Computed values

HSE06+SOC run on monoclinic BaGe2F6 (C2/c), conduction-band electrons finished: Seebeck coefficient at 600 K (doping 1e+18 per cm³) = -760 μV/K, Seebeck coefficient at 600 K (doping 1e+19 per cm³) = -562 μV/K, Seebeck coefficient at 600 K (doping 1e+20 per cm³) = -364 μV/K, Seebeck coefficient at 600 K (doping 1e+21 per cm³) = -166 μV/K
HSE06+SOC run on orthorhombic Ba2BiInS5 (Cmc2_1), conduction-band electrons finished: Seebeck coefficient at 600 K (doping 1e+18 per cm³) = -636 μV/K, Seebeck coefficient at 600 K (doping 1e+19 per cm³) = -438 μV/K, Seebeck coefficient at 600 K (doping 1e+20 per cm³) = -241 μV/K, Seebeck coefficient at 600 K (doping 1e+21 per cm³) = -56 μV/K
HSE06+SOC run on ScInO3 (R-3), electrons finished: Seebeck coefficient at 600 K (doping 1e+18 per cm³) = -480 μV/K, Seebeck coefficient at 600 K (doping 1e+19 per cm³) = -285 μV/K, Seebeck coefficient at 600 K (doping 1e+20 per cm³) = -115 μV/K
HSE06+SOC run on layered antiperovskite Li7O2Br3 (I4/mmm), electrons finished: Seebeck coefficient at 600 K (doping 1e+18 per cm³) = -485 μV/K, Seebeck coefficient at 600 K (doping 1e+19 per cm³) = -290 μV/K, Seebeck coefficient at 600 K (doping 1e+20 per cm³) = -125 μV/K, Seebeck coefficient at 600 K (doping 1e+21 per cm³) = -83 μV/K
HSE06+SOC run on tetragonal AgInGeSe4 (I-4), conduction-band electrons finished: Seebeck coefficient at 600 K (doping 1e+18 per cm³) = -351 μV/K, Seebeck coefficient at 600 K (doping 1e+19 per cm³) = -169 μV/K, Seebeck coefficient at 600 K (doping 1e+20 per cm³) = -54 μV/K
HSE06+SOC run on IrSbS4 (C2/m), holes finished: Seebeck coefficient at 600 K (doping 1e+18 per cm³) = 753 μV/K, Seebeck coefficient at 600 K (doping 1e+19 per cm³) = 555 μV/K, Seebeck coefficient at 600 K (doping 1e+20 per cm³) = 360 μV/K, Seebeck coefficient at 600 K (doping 1e+21 per cm³) = 178 μV/K
r2SCAN+SOC run on cubic Sr2ZnMoO6, valence-band holes finished: Seebeck coefficient at 600 K (doping 1e+18 per cm³) = 792 μV/K, Seebeck coefficient at 600 K (doping 1e+19 per cm³) = 593 μV/K, Seebeck coefficient at 600 K (doping 1e+20 per cm³) = 395 μV/K, Seebeck coefficient at 600 K (doping 1e+21 per cm³) = 197 μV/K
r2SCAN+SOC run on 1T-HfTe2, valence-band holes (remark: The undoped crystal's own electrons and holes change the coefficient by 10 μV/K or more up to 10²⁰ per cm³ at 300 K, up to 10²⁰ at 600 K and up to 10²¹ at 900 K, and the second set's often at heavier doping and lower temperature too. Those values, of which some even have their sign reversed, hang on the overlap, and on giving electrons and holes the same relaxation time. r2SCAN can close a real gap. HSE06 gives these bands no gap) finished: Seebeck coefficient at 600 K (doping 1e+18 per cm³) = -38 μV/K, Seebeck coefficient at 600 K (doping 1e+19 per cm³) = -37 μV/K, Seebeck coefficient at 600 K (doping 1e+20 per cm³) = -32 μV/K, Seebeck coefficient at 600 K (doping 1e+21 per cm³) = 27 μV/K
HSE06+SOC run on ZnSe (R3m), electrons finished: Seebeck coefficient at 600 K (doping 1e+18 per cm³) = -331 μV/K, Seebeck coefficient at 600 K (doping 1e+19 per cm³) = -150 μV/K, Seebeck coefficient at 600 K (doping 1e+20 per cm³) = -47 μV/K
r2SCAN+SOC run on Bi4As2S3 (P-3m1), electrons (remark: The undoped crystal's own electrons and holes change the coefficient by 10 μV/K or more up to 10¹⁹ per cm³ at 300 K, up to 10²⁰ at 600 K and up to 10²⁰ at 900 K, and the second set's often at heavier doping and lower temperature too. Those values, of which some even have their sign reversed, hang on the gap, and on giving electrons and holes the same relaxation time. r2SCAN usually makes a gap too narrow. HSE06 gives these bands a gap of 0.10 eV) finished: Seebeck coefficient at 600 K (doping 1e+20 per cm³) = -74 μV/K
r2SCAN+SOC run on tetragonal Zn4BeS5 (I-4m2), valence-band holes finished: Seebeck coefficient at 600 K (doping 1e+18 per cm³) = 641 μV/K, Seebeck coefficient at 600 K (doping 1e+19 per cm³) = 443 μV/K, Seebeck coefficient at 600 K (doping 1e+20 per cm³) = 252 μV/K, Seebeck coefficient at 600 K (doping 1e+21 per cm³) = 100 μV/K
r2SCAN+SOC run on monoclinic ScMo2O7F (P2/c), valence-band holes finished: Seebeck coefficient at 600 K (doping 1e+18 per cm³) = 741 μV/K, Seebeck coefficient at 600 K (doping 1e+19 per cm³) = 543 μV/K, Seebeck coefficient at 600 K (doping 1e+20 per cm³) = 346 μV/K, Seebeck coefficient at 600 K (doping 1e+21 per cm³) = 161 μV/K